## KLiGeF6 [P312]
PBEsol results
conventional cell volume: 130.7 Å³
number of atoms in the cell: 9

## KNbS2 [P63/mmc]
r²SCANh results
conventional cell volume (8 atoms): 160.2 Å³

## Al1 O4 Rb1 Si1 [No. 173]
PBE results
conventional cell volume: 219.5 Å³
number of formula units Z: 2

## FrCr5Se8 [C2/m]
r2SCAN results
conventional cell volume: 633.6 Å³
number of atoms in the cell: 28

## lithium aluminum disulfide (LiAlS2) [No. 115]
r²SCAN+rVV10 results
conventional cell volume: 77.24 Å³
number of formula units Z: 1

## Cs1 La2 Te4 Y1 [No. 166]
r²SCAN+rVV10 results
conventional cell volume (hexagonal axes, 24 atoms): 876.7 Å³

## Bi2 Mg4 O1 [No. 139]
vdW-DF3-opt1 results
conventional cell volume: 282.1 Å³
number of formula units Z: 2

## CsSmO2 [P63/mmc]
r2SCAN results
conventional cell volume (Z = 2): 156.2 Å³

## Mo1 Nb3 W4 [No. 123]
SCAN+rVV10 results
conventional cell volume (8 atoms): 130.2 Å³

## Al3 Nb1 Ru2 [No. 123]
PET-OMat-S (machine-learned potential) results
conventional cell volume: 88.29 Å³
number of atoms in the cell: 6

## LiBrF4 [P4/nmm]
r2SCAN results
conventional cell volume: 201.4 Å³
number of formula units Z: 2

## HfFe2Ni3 [Imm2]
HSE06 results
conventional cell volume (12 atoms): 159.1 Å³
volume per atom: 13.26 Å³

## Sr2AgAuBi2 [Cm]
r2SCAN results
conventional cell volume (Z = 4): 720.0 Å³
volume per atom: 30.00 Å³

## iron monoboride (FeB) [No. 62]
PBEsol results
conventional cell volume (Z = 4): 61.87 Å³
volume per atom: 7.733 Å³

## SrInRuO5 [P21/c]
r2SCAN results
conventional cell volume (32 atoms): 429.1 Å³
volume per atom: 13.41 Å³

## Ge1 O8 Si3 [No. 65]
PET-OMat-S (machine-learned potential) results
conventional cell volume: 202.8 Å³
number of formula units Z: 2